DFT results

Calculations on InTl$_3$Cl$_6$ (P4$_2$/m, tetragonal) with r2SCAN+rVV10 yield a ΔE$_{hull}$ of 0.0 meV/atom, an E$_{coh}$ of 3.12 eV per atom, a density of 5.71 g/cm3 and an E$_{form}$ (SOC) of -1.301 eV per atom. With r2SCAN+rVV10 with HSE06 band edges, we obtain for P4/nmm AcOCl(001) on Fm-3m BaO(100) a VBM of AcOCl relative to BaO of -3.36 eV and a CBM of AcOCl relative to BaO of -0.892 eV. Calculations on AgSrSi$_3$ (I4mm, tetragonal) (+1.2% biaxial strain parallel to (110)) with r2SCAN+D3(BJ) yield a density of states within about 0.2 eV of the Fermi energy of 0.212 states/eV per atom, an energy relative to the unstrained structure of 2.141 meV/atom and a mean in-plane stress σ$_∥$ (positive = tensile) of 1.470 GPa. Calculations on MnNiRhGe (I-4m2) with r2SCAN yield a total magnetic moment per atom of 1.09 Bohr magnetons per atom. Calculations on Pd$_4$Sc$_3$Y (P4/mmm, tetragonal) with r2SCAN yield an unscreened intraband plasma energy of 6.28 eV, a lowest-energy plasmon of 10.86 eV, a −Re(ε)/Im(ε) at a wavelength of 633 nm of 0.88, an opaque-surface solar absorptance α$_{sol}$ of 38 %, a fraction of daylight transmitted by a 10-nm-thick film of 55 % and a hyperbolic bandwidth of 0.00 eV. Calculations on Ag$_2$In$_2$AuSb (R$\bar{3}$m, rhombohedral) with optPBE-vdW yield a formation enthalpy of -0.02 eV per atom. Calculations on PtPd$_3$La$_2$Ge$_4$ (P$\bar{4}$m2, tetragonal) with r2SCAN yield a plasma frequency of 4.45 eV, a Fermi velocity v$_F$ (rms) of 5.13 ×10⁵ m/s, a bulk resistivity × electron mean free path of 13.6 ×10⁻¹⁶ Ω m², a minimum plasma energy ħω_p of 2.75 eV, a largest principal value of ω$_p$ of 5.09 eV and a ρλ product along the best axis of 10.5 ×10⁻¹⁶ Ω m². With r2SCAN+rVV10 with HSE06 band edges, we obtain for a missing sulfur atom in MoWS$_4$ (Cmm2, orthorhombic) (Wyckoff position 4e at (0, 0.12, 0.33)) a zero-phonon energy for hole capture at a centre of charge -1 of 0.90 eV, a relaxation energy for hole capture in charge state -1 of 0.08 eV, an E$_{em}$ (radiative h⁺ capture, initial charge -1) of 0.83 eV and a FWHM at 300 K of the luminescence from hole capture by a centre of charge -1 of 0.15 eV. Calculations on SnAu$_5$Ca$_2$ (I4mm, tetragonal) with r2SCAN yield an interband ε$_2$ at 3 eV of 4.7 and an interband ε$_2$ at 5 eV of 4.7. Calculations on selenium on the chlorine site in C$_{11}$H$_{16}$Cl$_3$N$_5$Pd (P$\bar{1}$, triclinic) (Wyckoff position 2i (0.05, 0.89, 0.79), chemical potentials set by the decomposition products) with r2SCAN+rVV10 with HSE06 band edges yield a formation energy ΔE$_f$ with the Fermi level at the center of the bandgap of 0.66 eV. With r2SCAN, we obtain for CrW$_8$ (I4/mmm, tetragonal) a CIE L* of 80, an a* of 1, a CIELAB b* of 2 and a CIE 1976 a,b chroma of 2. With HSE06, we obtain for V$_2$WC$_2$ (R$\bar{3}$m, rhombohedral) an average volume per atom of 10.5 Å3/atom. With HSE06, we obtain for Cr$_2$WO$_8$ (P$\bar{3}$m1, trigonal) a theoretical E$_{gap}$ of 0.00 eV. Calculations on Mn2Fe5AlB2 (P4/mbm) with r2SCAN yield a Fe–B nearest-neighbor distance of 2.02 Å, a Fe–Al nearest-neighbor distance of 2.42 Å and a Mn–B nearest-neighbor distance of 2.44 Å. Calculations on MoMgKCl$_6$ (P$\bar{3}$1c, trigonal) with r2SCAN+U+rVV10 yield a magnetization of 0.14 T. Calculations on GdMo5O8 (P21/c) with r2SCAN+U yield a formation enthalpy of -1.99 eV per atom.